Computed values

r2SCAN gives rutile magnesium fluoride an electronic dielectric constant of 1.95, a vibrational part of the static dielectric constant of 3.16, an index of refraction (n) of 1.40, a n_max − n_min of 0.012, a sub-bandgap reflectance of 0.027 and an α_e of 1.87 Å³ per formula unit. When MgF2 (P42/mnm) is measured, the electronic permittivity is 1.9 (rutile), the refractive index is 1.378 (at 1000 nm, Kodak Irtran 1) and the size of the birefringence is 0.012 (single crystal, green light, optically positive). r2SCAN gives NaBiF6 [R-3] an electronic dielectric constant of 2.08, a vibrational part of the static dielectric constant of 2.13, an index of refraction (n) of 1.44, a n_max − n_min of 0.010, a sub-bandgap reflectance of 0.033 and an α_e of 7.90 Å³ per formula unit. r²SCAN and PBEsol+U gives Ag2Cr2AsS6 [No. 12] an electronic dielectric constant of 10.7, a vibrational part of the static dielectric constant of 6.26, an index of refraction (n) of 3.26, a n_max − n_min of 0.378, a sub-bandgap reflectance of 0.282 and an α_e of 41.1 Å³ per formula unit. r2SCAN predicts that Ca5(PO4)3Br [P63/m] has an electronic dielectric constant of 2.94, a vibrational part of the static dielectric constant of 7.04, an index of refraction (n) of 1.71, a n_max − n_min of 0.015, a sub-bandgap reflectance of 0.069 and an α_e of 26.1 Å³ per formula unit. In the lab, it shows a refractive index of 1.694 (apatite, at 589 nm, along c). HSE06 predicts that gallogermanate iodide sodalite (Na4Ga3Ge3O12I) has an electronic dielectric constant of 2.53, an index of refraction (n) of 1.59, a n_max − n_min of 0.000, a sub-bandgap reflectance of 0.052 and an α_e of 32.0 Å³ per formula unit. HSE06 predicts that MnSO4·H2O [C2/c] has an electronic dielectric constant of 2.52, an index of refraction (n) of 1.59, a n_max − n_min of 0.081, a sub-bandgap reflectance of 0.052 and an α_e of 7.76 Å³ per formula unit. Measurements on it find a refractive index of 1.595 (szmikite, at 589 nm, anisotropic crystal). r2SCAN predicts that BaSrO2 [No. 166] has an electronic dielectric constant of 3.74, a vibrational part of the static dielectric constant of 25.0, an index of refraction (n) of 1.93, a n_max − n_min of 0.002, a sub-bandgap reflectance of 0.101 and an α_e of 8.73 Å³ per formula unit. r²SCAN and r²SCAN+rVV10 predicts that Cu2InGaTe2Se2 [No. 5] has an electronic dielectric constant of 11.3, a vibrational part of the static dielectric constant of 2.44, an index of refraction (n) of 3.36, a n_max − n_min of 0.083, a sub-bandgap reflectance of 0.293 and an α_e of 37.8 Å³ per formula unit. HSE06 predicts that CaIn2Te4 [No. 66] has an electronic dielectric constant of 8.64, an index of refraction (n) of 2.94, a n_max − n_min of 0.531, a sub-bandgap reflectance of 0.242 and an α_e of 40.7 Å³ per formula unit. HSE06 gives Y3NTe3 [No. 14] an electronic dielectric constant of 7.89, an index of refraction (n) of 2.81, a n_max − n_min of 0.139, a sub-bandgap reflectance of 0.226 and an α_e of 32.7 Å³ per formula unit. HSE06 gives BaCa2As2 [No. 164] an electronic dielectric constant of 6.35, an index of refraction (n) of 2.52, a n_max − n_min of 0.056, a sub-bandgap reflectance of 0.186 and an α_e of 24.9 Å³ per formula unit. r2SCAN predicts that half-Heusler DyPtSb has an electronic dielectric constant of 17.9, a vibrational part of the static dielectric constant of 1.44, an index of refraction (n) of 4.24, a n_max − n_min of 0.000, a sub-bandgap reflectance of 0.382 and an α_e of 14.4 Å³ per formula unit. HSE06 gives MgHgS2 [No. 8] an electronic dielectric constant of 5.28, an index of refraction (n) of 2.30, a n_max − n_min of 0.057, a sub-bandgap reflectance of 0.155 and an α_e of 13.6 Å³ per formula unit. HSE06 predicts that strontium peroxide (SrO2) [No. 15] has an electronic dielectric constant of 2.91, an index of refraction (n) of 1.71, a n_max − n_min of 0.128, a sub-bandgap reflectance of 0.068 and an α_e of 4.18 Å³ per formula unit. HSE06 gives HgC4N2H4Br2 [C2/m] an electronic dielectric constant of 3.53, an index of refraction (n) of 1.88, a n_max − n_min of 0.107, a sub-bandgap reflectance of 0.093 and an α_e of 20.0 Å³ per formula unit. r²SCAN+U gives silver cobalt oxide (AgCoO2) [No. 194] an electronic dielectric constant of 8.45, a vibrational part of the static dielectric constant of 2.24, an index of refraction (n) of 2.91, a n_max − n_min of 0.184, a sub-bandgap reflectance of 0.238 and an α_e of 7.42 Å³ per formula unit. HSE06 predicts that BaSr2(PO4)2 [No. 166] has an electronic dielectric constant of 2.94, an index of refraction (n) of 1.72, a n_max − n_min of 0.002, a sub-bandgap reflectance of 0.070 and an α_e of 16.3 Å³ per formula unit. HSE06, on the structure from r²SCAN+U predicts that Mn3WO6 [No. 148] has an electronic dielectric constant of 4.75. r2SCAN gives Hf2Pd2GaSb [No. 122] an electronic dielectric constant of 18.0, a vibrational part of the static dielectric constant of 3.95, an index of refraction (n) of 4.24, a n_max − n_min of 0.014, a sub-bandgap reflectance of 0.383 and an α_e of 24.5 Å³ per formula unit. r²SCANh predicts that Ba3ZnO4 [Pnma] has an electronic dielectric constant of 4.04, a lowest optical phonon frequency at Γ of 22 1/cm and a highest phonon frequency at Γ with the non-analytical term correction of 554 1/cm. r2SCAN gives strontium hexaaluminate (SrAl12O19) [No. 186] an electronic dielectric constant of 3.08, a vibrational part of the static dielectric constant of 7.58, an index of refraction (n) of 1.75, a n_max − n_min of 0.005, a sub-bandgap reflectance of 0.075 and an α_e of 28.9 Å³ per formula unit. Experimentally, SrAl12O19 (P63/mmc) has a refractive index of 1.694 (at 589 nm, least principal value). HSEsol predicts that Tc2GaAlSi2 [C2] has an electronic dielectric constant of 20.62, a lowest optical phonon frequency at Γ of 136 1/cm and a highest phonon frequency at Γ with the non-analytical term correction of 477 1/cm. HSE06 predicts that CoMnP2O7 [P1] has an electronic dielectric constant of 2.99, an index of refraction (n) of 1.73, a n_max − n_min of 0.022, a sub-bandgap reflectance of 0.071 and an α_e of 11.7 Å³ per formula unit. HSE06 predicts that CuGaTeSe [No. 9] has an electronic dielectric constant of 8.77, an index of refraction (n) of 2.96, a n_max − n_min of 0.046, a sub-bandgap reflectance of 0.245 and an α_e of 16.6 Å³ per formula unit.